DFT results

Formula	Symmetry	Theory	Result
KFeF5	P4/mmm	r2SCAN+U	cell volume (Z = 1) 110.8 Å³
GaBeAsTe	R3m, #160	r²SCAN	cell volume (hexagonal axes, Z = 6) 545.5 Å³
SnGa2Te	I-42d, #122	GGA-PBEsol	cell volume 473.3 Å³; number of formula units Z 4
VTa5Si2	P-4m2, #115	MS1	cell volume 126.5 Å³; number of atoms in the cell 8
gadolinium oxyselenide	P-3m1, #164	r²SCAN	cell volume (Z = 1) 90.20 Å³
GaRhNi8	Cmmm, #65	r²SCAN	cell volume 223.6 Å³; number of formula units Z 2
Fe2SiO3Se	P-1, #2	r2SCAN+rVV10	cell volume 822.6 Å³; number of atoms in the cell 56
GeSi8C	Imm2, #44	GFN1-xTB (tight binding)	cell volume 391.4 Å³; number of atoms in the cell 20; volume per atom 19.57 Å³